Calculated properties

Formula, Symmetry, Functional, Unit cell volume [Å³], Number of atoms in the cell
La5LuIn2N2, I4/mmm, DFT (PBEsol), 499.5, 20
Ni2TiIn, Fm-3m, BEEF-vdW, 233.1, 16